Simulation summary

crystal	symmetry	system	functional	result
La<sub>5</sub>Si<sub>3</sub>O	I4/mcm	-	DFT-r2SCAN	oxygen electric field gradient (V<sub>zz</sub>) -0.41 ×10²¹ V/m²; EFG asymmetry parameter η at the O site 0.00; magnitude of C<sub>Q</sub>(O) 0.253 MHz; highest NQR transition frequency for O 0.076 MHz
SrCa<sub>2</sub>Ga<sub>2</sub>Si<sub>2</sub>	Immm	-	DFT-r2SCAN	magnitude of C<sub>Q</sub>(Ca) 0.468 MHz; highest NQR transition frequency for Ca 0.095 MHz; gallium electric field gradient (V<sub>zz</sub>) 2.31 ×10²¹ V/m²; EFG asymmetry parameter η at the Ga site 0.44; magnitude of C<sub>Q</sub>(Ga) 9.54 MHz; highest NQR transition frequency for Ga 4.92 MHz
Al2Se3	Cc	Ti on Al's site, site 4a at 0 0.07 0	r²SCAN with HSE06 band edges	unpaired electron count at charge +1 0.00; unpaired electron count at charge 0 1; unpaired electron count at charge -1 2
TiMoP	P-62m	-	DFT-r2SCAN	DOS at the Fermi level 0.34 per eV per atom